Simulation summary

Calculations on Co2AlSn (space group P4/mmm) (P4/mmm order with 33% unlike pairs) with PBEsol+DMFT yield an electronic specific-heat coefficient γ of 24.008 mJ/(mol K²).

Calculations on a (0001)-oriented hexagonal Ir3Rh surface (space group P63/mmc) (4.4 Å film) with PBEsol+DMFT yield an electronic specific-heat coefficient γ of 20.584 mJ/(mol K²).

With PBEsol+DMFT, we obtain for rhombohedral Ni2CuSn4 (space group R-3m) an electronic specific-heat coefficient γ of 6.300 mJ/(mol K²).

Calculations on a (11-20)-oriented rhombohedral Zr2TiVN4 surface (space group R3m) (4.6 Å film) with PBEsol+DMFT yield an electronic specific-heat coefficient γ of 18.096 mJ/(mol K²).

Calculations on orthorhombic VSn2 (space group Fddd) with PBEsol+DMFT yield an electronic specific-heat coefficient γ of 7.446 mJ/(mol K²).

With PBEsol+DMFT, we obtain for Ru2NiAl2 (space group I4mm) (-2.4% uniaxial strain along [001]) an electronic specific-heat coefficient γ of 14.735 mJ/(mol K²).

With PBEsol+DMFT, we obtain for rhombohedral Hf2ZrNbN4 (space group R-3m) an electronic specific-heat coefficient γ of 6.976 mJ/(mol K²).

When MoB (phase not stated) is measured, the Sommerfeld coefficient is 2.32 mJ/(mol K²). With PBEsol+DMFT, we obtain for orthorhombic MoB an electronic specific-heat coefficient γ of 2.302 mJ/(mol K²).